Compound & Space group & Theory & Result \\
\hline
LaRuPdSi2 & I-4m2 & PBEsol & unit cell volume (10 atoms) 173.9 Å³; volume per atom 17.39 Å³ \\
dimagnesium silicide (Mg2Si) & P4/nmm & PBEsol & cell volume (6 atoms) 118.4 Å³ \\
C2H4N2Se2 & P21/c & HSE06+D3 & unit cell volume (20 atoms) 277.9 Å³ \\
rutile tin(IV) oxide & P42/mnm & HSE06+D3 & cell volume 70.86 Å³; number of formula units Z 2 \\